{"formula": "Rh3PdK3O8", "sg": "#166", "xc": "HSE06", "theoretical energy gap [eV]": 1.97}
{"formula": "full-Heusler Ru2VSi", "xc": "PBEsol", "remark": "not the ground state; without LO-TO splitting", "top zone-centre optical mode [cm^-1]": 302}
{"formula": "Fe2ZnSi", "sg": "P4/mmm", "case": "+3% uniaxial strain along [001]", "xc": "PBEsol+SOC", "net magnetic moment μ [μ_B/atom]": 0.34}
{"formula": "HgTl4F4", "sg": "#87", "xc": "r2SCAN+rVV10", "principal EFG component Vzz at the Tl site [×10²¹ V/m²]": -16.9, "Tl-site field-gradient asymmetry parameter": 0.56, "principal EFG component Vzz at the F site [×10²¹ V/m²]": -2.48, "F-site field-gradient asymmetry parameter": 0.95}